Calculated properties

W2Mo2Se7Te (Pm) by GFN1-xTB (tight binding) (remark: doubtful: it relaxed to a cell whose proportions differ from the given one's by over 8%) => volume of the conventional unit cell 230.0 Å³, number of atoms in the cell 12
silver arsenide (AgAs<sub>2</sub>) (I4/mmm, tetragonal) by MACE-MPA-0 (machine-learned potential) => volume of the conventional unit cell 130.5 Å³, number of formula units Z 2, volume per atom 21.75 Å³
mercury lead selenide (HgPb<sub>3</sub>Se<sub>4</sub>) (P-43m, cubic) by r2SCAN => volume of the conventional unit cell (Z = 1) 298.1 Å³
ZrTe<sub>3</sub>O<sub>8</sub> (Ia-3, cubic) by HSE06 => volume of the conventional unit cell (96 atoms) 1509 Å³, volume per atom 15.72 Å³
Hg<sub>2</sub>SSe (P3m1, trigonal) by PBEsol => volume of the conventional unit cell (16 atoms) 435.9 Å³
AlGa<sub>2</sub>N<sub>2</sub>P (P3m1, trigonal) by MACE-MPA-0 (machine-learned potential) => volume of the conventional unit cell (Z = 1) 83.95 Å³
SiGe (Pm, monoclinic) by PBE => volume of the conventional unit cell (8 atoms) 175.2 Å³
intermetallic Cu<sub>2</sub>AuIn (P4/mmm, tetragonal) by SCAN+rVV10 => volume of the conventional unit cell 59.78 Å³, number of formula units Z 1
SnSi<sub>3</sub>Ge<sub>4</sub> (P-43m, cubic) by PBEsol => volume of the conventional unit cell (8 atoms) 184.0 Å³, volume per atom 23.00 Å³
Pb<sub>4</sub>Sr<sub>4</sub>Si<sub>3</sub>Ge (Pm, monoclinic) by PBEsol => volume of the conventional unit cell 334.3 Å³, number of formula units Z 1
In<sub>6</sub>P<sub>5</sub>As (C222, orthorhombic) by PBEsol => volume of the conventional unit cell (Z = 2) 620.3 Å³
ZrTiSi2O8 (I-4m2) by HSE06 => volume of the conventional unit cell 246.6 Å³, number of formula units Z 2